First-principles data

## Li3VO4 (I-42m)
r2SCAN-L results
remark: doubtful
me*: 5.86 mₑ

## orthorhombic Sc₂TeSe₂ (Immm, No. 71)
r2SCAN, without spin-orbit coupling, over all directions results
me*: 0.48 mₑ

## tetragonal Li₂Be₂PAs (P4mm, No. 99)
GGA-PBEsol results
me*: 0.31 mₑ

## monoclinic Cs₂TlInCl₄ (P2/m, No. 10)
mTASK results
me*: 0.80 mₑ

## CsNdMgTe3 (Cmcm)
r2SCAN+rVV10 results
me*: 0.56 mₑ

## monoclinic TlFe₂PdCl₈ (C2/m, No. 12)
r2SCAN+U+rVV10 results
me*: 7.60 mₑ

## trigonal K₃Fe₂Cl₉ (P-3m1, No. 164)
r2SCAN+U+rVV10 results
me*: 3.20 mₑ

## Cs2CaCdBr6 (P-3m1)
r2SCAN+rVV10 results
me*: 0.50 mₑ

## CsLiZnTe2 (I-4m2)
r2SCAN+rVV10 results
me*: 0.24 mₑ

## rhombohedral CaMgSe₂ (R-3m, No. 166)
r²SCAN results
me*: 0.43 mₑ

## MgZnC (F-43m), 1 + 1 superlattice
LDA results
me*: 0.32 mₑ

## monoclinic RbZn₂I₅ (C2, No. 5)
GGA-PBEsol results
me*: 0.31 mₑ

## orthorhombic AcSbO₂Se (Cmcm, No. 63)
r²SCAN results
me*: 0.53 mₑ

## LiLaTe2 (P3m1)
HSE results
me*: 0.72 mₑ

## monoclinic KGe₂Se₄ (Cm, No. 8)
r2SCAN+rVV10 results
me*: 0.56 mₑ

## In5PAs3Sb (Imm2)
HSEsol results
remark: doubtful: the gap is so narrow that the bands may be inverted
me*: 0.02 mₑ

## orthorhombic germanium monosulfide (Fddd, No. 70)
r²SCAN results
me*: 0.35 mₑ

## triclinic HgGa₂S₂Se₂ (P1, No. 1)
LDA results
me*: 0.13 mₑ

## trigonal LiInPaCl₆ (P-31c, No. 163)
r2SCAN+rVV10 results
me*: 35.00 mₑ

## rhombohedral RaIrF₆ (R-3m, No. 166)
r²SCAN results
me*: 35.00 mₑ

## monoclinic Ca₂CoNbO₆ (P2₁/c, No. 14)
r2SCAN+U results
me*: 0.79 mₑ

## tetragonal YCdAsO (P4/nmm, No. 129)
LDA results
me*: 0.13 mₑ

## rhombohedral RbNa₂Ag₃Sb₂ (R-3m, No. 166)
r2SCAN+rVV10 results
me*: 0.24 mₑ

## monoclinic PbBi₂Te₂Se₂ (P2/m, No. 10)
rev-vdW-DF2 results
remark: doubtful: the gap is so narrow that the bands may be inverted
me*: 0.13 mₑ

## cubic perovskite AgZnF₃
r²SCAN results
me*: 0.44 mₑ

## Y2ZnS4 (Fd-3m)
r²SCAN results
me*: 0.28 mₑ

## orthorhombic SrCuInS₃ (Cmcm, No. 63)
GGA-PBEsol results
me*: 0.19 mₑ

## Ag2CdBr2Cl2 (Pmn21)
r2SCAN+rVV10 results
me*: 0.34 mₑ

## tetragonal Ca₂GeSiN₄ (I-4, No. 82)
r²SCAN results
me*: 0.36 mₑ

## rhombohedral Al₇P₄Sb₃ (R3, No. 146)
HSE results
me*: 0.31 mₑ

## rhombohedral C₆H₁₈Cr₂N₁₂ (R-3, No. 148), -1.6% uniaxial strain along [1-100]
rVV10 results
remark: doubtful
me*: 5.26 mₑ

## Mg3Zn2Se2Te3 (Imm2)
mBJ results
me*: 0.24 mₑ